{"compound": "BaIn4Sb2", "space_group": "C2/m", "system": "+2.25% shear strain between [001] and [010]", "method": "HSE", "DOS near EF (about ±0.2 eV) [states/eV per atom]": 0.234}
{"compound": "cubic Al2Hf6N(111) surface", "space_group": "Fm-3m", "system": "5.0 Å film", "method": "GGA-PBEsol", "DOS near EF (about ±0.2 eV) [states/eV per atom]": 1.013}
{"compound": "monoclinic GaRu4Y4", "space_group": "C2/m", "method": "HSE", "DOS near EF (about ±0.2 eV) [states/eV per atom]": 0.524}
{"compound": "rutile O2Ta", "space_group": "P4_2/mnm", "method": "TASK", "DOS near EF (about ±0.2 eV) [states/eV per atom]": 0.334}
{"compound": "orthorhombic AuLu2Mg3Rh2Y", "space_group": "Amm2", "method": "GGA-PBEsol", "DOS near EF (about ±0.2 eV) [states/eV per atom]": 0.580}
{"compound": "Y2Sb", "space_group": "I4/mmm", "method": "HISS+SOC", "DOS near EF (about ±0.2 eV) [states/eV per atom]": 0.822}
{"compound": "gamma-AlTi", "space_group": "P4/mmm", "method": "GGA-PBEsol", "DOS near EF (about ±0.2 eV) [states/eV per atom]": 0.924, "Fermi-surface average of vF [10⁵ m/s]": 3.616}
{"compound": "trigonal C4HfSiTa2", "space_group": "P3m1", "method": "HISS", "DOS near EF (about ±0.2 eV) [states/eV per atom]": 0.396, "arithmetic mean of the Voigt and Reuss shear moduli [GPa]": 76.45, "isotropic Young's modulus in the Voigt–Reuss–Hill (VRH) scheme [GPa]": 203.9, "elastic stiffness c11 [GPa]": 333.3, "elastic stiffness c12 [GPa]": 151.0, "elastic stiffness c13 [GPa]": 145.7}